First-principles data

Task: estimate the PET-OMat-S (machine-learned potential) result for a neutral vacant Zn site (12-fold site) in Zn3Ir3Mg2 (Amm2, orthorhombic) (24-atom cell, from the pure elements).
Answer: defect formation energy 2.26 eV

Q: What does r2SCAN give for a neutral vacant O site in calcium metagermanate perovskite (Pnma, orthorhombic) (O-rich)?
A: The defect formation energy is 4.93 eV.

Q: What does LDA give for a neutral Ge antisite on the Ca site (8-fold site) in Ag3Ca4Ge (R-3m, rhombohedral) (32-atom cell, from the pure elements) (remark: doubtful: it includes the strain energy of another functional's geometry)?
A: The defect formation energy is 1.50 eV.

Task: estimate the HSE06 result for a neutral Ca vacancy in Ca2Zn2SiGe (P-6m2) (24-atom cell, from the pure elements) (remark: doubtful: it includes the strain energy of another functional's geometry).
Answer: defect formation energy 3.59 eV

Q: What does HSE06+D3 give for a neutral vacant Te site in SnIn5Sb3Te (P1, triclinic) (Te-rich)?
A: The defect formation energy is 2.94 eV.

Task: estimate the PBEsol result for a neutral vacant Cd site (site 3 of 3) in Cd3Pb4S5Te2 (P1, triclinic) (28-atom cell, from the pure elements).
Answer: defect formation energy 1.84 eV

Task: estimate the PET-OMAD-S (machine-learned potential) result for a neutral vacant Cu site (14-fold site) in Cu12Sr (C2/m, monoclinic) (26-atom cell, Cu-rich).
Answer: defect formation energy 0.95 eV

Task: estimate the r2SCAN result for a neutral vacant F site in Au2ZnF8 (P2_1/c, monoclinic) (site 4e at 0.44 0.7 0.28, F-rich).
Answer: defect formation energy 2.67 eV

Task: estimate the HSE06 result for a neutral vacant K site (site 2 of 2) in In2K3Br5 (I4/mmm, tetragonal) (30-atom cell, from the pure elements) (remark: doubtful: it includes the strain energy of another functional's geometry).
Answer: defect formation energy 3.42 eV

Task: estimate the r2SCAN-L result for a neutral C interstitial defect in Cu3Ir (P6_3/mmc, hexagonal) (24-atom cell, Cu-rich) (remark: doubtful: it includes the strain energy of another functional's geometry).
Answer: defect formation energy 1.05 eV

Q: What does optPBE-vdW give for a neutral Mg antisite on the Ga site (14-fold site) in Ga2FeRu4Mg (P4/mmm, tetragonal) (32-atom cell, from the pure elements) (remark: not the ground state; doubtful: it includes the strain energy of another functional's geometry)?
A: The defect formation energy is 1.19 eV.

Task: estimate the r2SCAN result for a neutral vacant Sn site in SnPdY (Pnma, orthorhombic) (Sn-rich).
Answer: defect formation energy 2.81 eV

Q: What does r2SCAN+D3(BJ) give for a neutral Cu vacancy in Cu2PtC6N8H6 (P-3m1) (69-atom cell, from the pure elements)?
A: The defect formation energy is 2.23 eV.

Task: estimate the r2SCAN result for a neutral vacant N site (site 3 of 4) in AlB6N7 (C2, monoclinic) (56-atom cell, from the pure elements).
Answer: defect formation energy 7.55 eV

Q: What does r2SCAN+rVV10 give for a neutral vacant O site in K2Mn2C12O12·2H2O (P2_1/c, monoclinic) (site 4e at 0.39 0.17 0.56, O-rich)?
A: The defect formation energy is 3.44 eV.

Task: estimate the PET-OMat-S (machine-learned potential) result for a neutral vacant F site in lutetium fluoride (Pm-3m, cubic) (32-atom cell, Lu-rich).
Answer: defect formation energy 1.10 eV

Q: What does r2SCAN+D3(BJ)-ATM give for a neutral Sb interstitial in CaBaSbBr (R-3m, rhombohedral) (32-atom cell, from the pure elements) (remark: doubtful: it includes the strain energy of another functional's geometry)?
A: The defect formation energy is 1.09 eV.

Q: What does r2SCAN give for a neutral vacant Hf site in Rh6NbHf (P4/mmm, tetragonal) (32-atom cell, from the pure elements)?
A: The defect formation energy is 5.57 eV.

Task: estimate the PET-OMat-S (machine-learned potential) result for a neutral vacant Sc site (next to 6 Sc and 6 Y) in Sc3Y5 (P4mm, tetragonal) (32-atom cell, Sc-rich).
Answer: defect formation energy 1.45 eV

Q: What does r2SCAN give for a neutral vacant Ga site (3-fold site) in Al4Ga2N3P3 (P3m1, trigonal) (48-atom cell, from the pure elements) (remark: doubtful)?
A: The defect formation energy is 4.48 eV.

Q: What does PBEsol give for a neutral Ti antisite on the Hf site in TaTi4Hf3N8 (R-3m, rhombohedral) (32-atom cell, from the pure elements)?
A: The defect formation energy is -0.15 eV.

Task: estimate the r2SCAN+rVV10 result for a neutral vacant Y site in GaYS3 (Ama2, orthorhombic) (Y-rich).
Answer: defect formation energy 8.41 eV

Task: estimate the optB88-vdW result for a neutral Ge interstitial in SnGeO2 (P4/nmm, tetragonal) (32-atom cell, from the pure elements) (remark: doubtful: it includes the strain energy of another functional's geometry).
Answer: defect formation energy 4.28 eV

Task: estimate the r2SCAN+rVV10 result for a neutral vacant Al site in silver aluminum telluride (I-42d, tetragonal) (Al-rich).
Answer: defect formation energy 3.29 eV

Q: What does MACE-MPA-0 (machine-learned potential) give for a neutral Sn-on-S antisite (next to 1 Sn and 2 Zr) in SnZr2MoS8 (C2/m) (24-atom cell, from the pure elements)?
A: The defect formation energy is 0.68 eV.

Task: estimate the r2SCAN+U result for a neutral vacant Si site in nickel orthosilicate (Pnma, orthorhombic) (Si-rich).
Answer: defect formation energy 12.22 eV

Q: What does PBEsol give for a neutral Ti antisite on the Ir site in Al6CuIrTi (P4mm, tetragonal) (36-atom cell, from the pure elements)?
A: The defect formation energy is 2.86 eV.

Task: estimate the TM result for a neutral vacant Sn site in Sn2BaO3 (Pnna, orthorhombic) (24-atom cell, from the pure elements) (remark: doubtful: it includes the strain energy of another functional's geometry).
Answer: defect formation energy 3.05 eV

Q: What does HSE06 give for a neutral vacant Ca site (12-fold site) in AgCa5 (C2/m, monoclinic) (36-atom cell, Ca-rich) (remark: doubtful: it includes the strain energy of another functional's geometry)?
A: The defect formation energy is 0.96 eV.

Q: What does PBEsol give for a neutral Mg antisite on the Si site in CuY3Mg3Si2 (P-62m, hexagonal) (27-atom cell, from the pure elements)?
A: The defect formation energy is 2.54 eV.

Q: What does r2SCAN give for a neutral vacant O site in double perovskite bismuth nickel manganese oxide (P2_1/c, monoclinic) (O-rich)?
A: The defect formation energy is 3.29 eV.

Task: estimate the r2SCAN result for a neutral vacant B site in Ni7Y3B2 (P6_3/mmc, hexagonal) (site 2b at 0 0 0.25, B-rich).
Answer: defect formation energy 1.12 eV